Task: estimate the r2SCAN meta-GGA result for DyCd$_{2}$SbO$_{6}$ (space group R3, #146).
Answer: minimum Sb–O interatomic distance 1.99 Å, minimum Cd–O interatomic distance 2.21 Å and minimum Dy–O interatomic distance 2.21 Å

Task: estimate the r2SCAN meta-GGA result for VNi$_{5}$Al$_{4}$ (space group P4/mmm, #123).
Answer: minimum Ni–Al interatomic distance 2.47 Å and minimum V–Ni interatomic distance 2.54 Å

Q: What does r²SCAN+U give for Ba$_{2}$FeTaO$_{6}$ (space group Fm$\bar{3}$m, #225)?
A: The minimum Ta–O interatomic distance is 2.00 Å, the minimum Fe–O interatomic distance is 2.06 Å and the minimum Ba–O interatomic distance is 2.87 Å.

Q: What does r2SCAN meta-GGA give for Mg$_{8}$PtSn$_{2}$ (space group Immm, #71)?
A: The minimum Mg–Pt interatomic distance is 2.60 Å, the minimum Mg–Sn interatomic distance is 3.00 Å and the smallest magnesium–magnesium separation d$_{min}$ is 3.01 Å.

Q: What does r²SCAN+rVV10 give for K(NH$_{3}$)$_{2}$S (space group C2/c, #15)?
A: The minimum N–H interatomic distance is 1.02 Å, the minimum H–S interatomic distance is 2.49 Å and the minimum K–N interatomic distance is 2.92 Å.

Q: What does r2SCAN meta-GGA give for Ni$_{6}$Ge$_{2}$P (space group P$\bar{6}$2m, #189)?
A: The minimum Ni–P interatomic distance is 2.22 Å and the minimum Ni–Ge interatomic distance is 2.32 Å.

Q: What does r2SCAN meta-GGA give for MgCu$_{4}$Sb (space group F$\bar{4}$3m, #216)?
A: The smallest copper–copper separation d$_{min}$ is 2.48 Å, the minimum Mg–Cu interatomic distance is 2.92 Å and the minimum Cu–Sb interatomic distance is 2.93 Å.

Task: estimate the r²SCAN+rVV10 result for Pt3P2S8 (space group P-3m1).
Answer: minimum P–S interatomic distance 1.90 Å and minimum Pt–S interatomic distance 2.33 Å